{"compound": "Y2Cu2O2(OH)SeS", "space_group": "R-3m", "system": "(0001) surface", "method": "r²SCAN+rVV10", "surface energy σ [J/m²]": 0.3}
{"compound": "Sr2Ru3O10", "space_group": "C2/m", "system": "(111) face", "method": "r²SCAN+rVV10", "surface energy σ [J/m²]": 0.8}
{"compound": "Cr2GaC", "space_group": "P63/mmc", "system": "(10-10) surface, ending in Ga (out of Cr2Ga) over 2 Cr (out of Cr2Ga) and 2 C", "method": "DFT (r2SCAN)", "surface energy σ [J/m²]": 1.9}
{"compound": "niobium tetratelluride", "space_group": "P4/mcc", "system": "(110) face, top layer Te, then Te and Nb", "method": "r²SCAN+rVV10", "surface energy σ [J/m²]": 0.3}
{"compound": "C14 Laves phase TaFe2", "system": "(11-20) face", "method": "DFT (r2SCAN)", "surface energy σ [J/m²]": 2.9}
{"compound": "Y4PdAg2Ga", "space_group": "R-3m", "system": "(0001) face, top layer half a layer of Pd, then Y", "method": "DFT (r2SCAN)", "surface energy σ [J/m²]": 1.2}
{"compound": "Al3B2P4As", "space_group": "Cm", "system": "(010) face, 7.1 Å thick film", "method": "DFT-PBEsol", "surface energy σ [J/m²]": 0.9}
{"compound": "MgHfNiZn", "space_group": "F-43m", "system": "(110) face, 4.4 Å thick film", "method": "PET-OMat-S (machine-learned potential)", "surface energy σ [J/m²]": 1.3}
{"compound": "La2NiN", "space_group": "Cmcm", "system": "(010) surface, no spin", "method": "DFT (r2SCAN)", "surface energy σ [J/m²]": 0.6}
{"compound": "Ir3Sb2Te9", "space_group": "Cmcm", "system": "(010) surface", "method": "DFT (r2SCAN)", "surface energy σ [J/m²]": 0.1}
{"compound": "Ti2GaGe3", "space_group": "Pmma", "system": "(102) face", "method": "DFT (r2SCAN)", "surface energy σ [J/m²]": 1.4}
{"compound": "C16 Zr2Ni", "system": "(111) face, spin polarisation off", "method": "r²SCAN+rVV10", "surface energy σ [J/m²]": 2.2}
{"compound": "VMo4Ge3", "space_group": "I4/mcm", "system": "(101) face, 4.3 Å thick film", "method": "DFT-PBEsol", "surface energy σ [J/m²]": 1.9}
{"compound": "Sc2PdAl8", "space_group": "P4/mmm", "system": "(001) surface", "method": "DFT (LDA)", "surface energy σ [J/m²]": 1.5}
{"compound": "C6F8", "space_group": "P21/c", "system": "(102) face", "method": "r²SCAN+D4", "surface energy σ [J/m²]": 0.1}
{"compound": "Sr2ZnPAs", "space_group": "Cmc21", "system": "(110) face, 12.2 Å thick film", "method": "DFT (r2SCAN)", "surface energy σ [J/m²]": 0.9}
{"compound": "CsH2N", "space_group": "P21/m", "system": "(110) face, 9.6 Å thick film", "method": "HSE12s", "remark": "doubtful: it includes the strain energy of another functional's geometry", "surface energy σ [J/m²]": 0.0}
{"compound": "Sr2Ge3O8", "space_group": "C2/m", "system": "(110) face", "method": "DFT (r2SCAN)", "surface energy σ [J/m²]": 0.8}
{"compound": "Ga3AsTe2Se", "space_group": "Cm", "system": "(010) face", "method": "r²SCAN+rVV10", "surface energy σ [J/m²]": 0.6}
{"compound": "cubic tin dioxide", "space_group": "Pa-3", "system": "(311) face", "method": "DFT (r2SCAN)", "surface energy σ [J/m²]": 1.6}
{"compound": "Ca2NiN2", "space_group": "I4/mmm", "system": "(110) surface, ending in Ca2NiN2 over Ca2NiN2", "method": "DFT (r2SCAN)", "surface energy σ [J/m²]": 0.8}
{"compound": "Zr6Cu16Al7", "space_group": "Fm-3m", "system": "(211) surface", "method": "DFT (r2SCAN)", "surface energy σ [J/m²]": 2.1}
{"compound": "TaMo5HTe8", "space_group": "P-1", "system": "(101) face", "method": "DFT (r2SCAN)", "surface energy σ [J/m²]": 0.4}
{"compound": "potassium oxopentachlororhenate(V)", "space_group": "Pnma", "system": "(100) face, top layer half a layer of O2Cl2, then Re, 2 Cl, 2 K, Cl, 2 Cl, Cl, 2 K, 2 Cl, Re and O2Cl2", "method": "r²SCAN+rVV10", "surface energy σ [J/m²]": 0.2}
{"compound": "HfIrSn", "space_group": "P-62m", "system": "(20-21) face", "method": "DFT (r2SCAN)", "surface energy σ [J/m²]": 1.5}
{"compound": "MgAc2O4", "space_group": "I4/mmm", "system": "(100) face, 3.9 Å thick film", "method": "HISS", "remark": "doubtful: it includes the strain energy of another functional's geometry", "surface energy σ [J/m²]": 0.9}
{"compound": "Pb5Bi4", "space_group": "P21/m", "system": "(11-3) face", "method": "r²SCAN+rVV10", "surface energy σ [J/m²]": 0.5}
{"compound": "Mg2AgAlSe4", "space_group": "I-42m", "system": "(100) surface, 11.9 Å film", "method": "DFT (r2SCAN)", "surface energy σ [J/m²]": 0.8}
{"compound": "vendidaite (Al2(SO4)(OH)3Cl·6H2O)", "system": "(31-1) face, top layer H (out of O2H3), then 2 H, half a layer of O, H, O2H2 (out of O2H3) and OH", "method": "r²SCAN+rVV10", "surface energy σ [J/m²]": 0.5}
{"compound": "Fe3Co4Ni8Ga", "space_group": "I4/mmm", "system": "(110) surface", "method": "DFT (r2SCAN)", "surface energy σ [J/m²]": 2.4}
{"compound": "Sr2CrMoO6", "space_group": "C2/m", "system": "(111) face, top layer 2 O, then O", "method": "r²SCAN+U", "surface energy σ [J/m²]": 1.5}
{"compound": "CaPb3Ru4O14", "space_group": "R-3m", "system": "(11-20) surface", "method": "DFT (r2SCAN)", "surface energy σ [J/m²]": 1.0}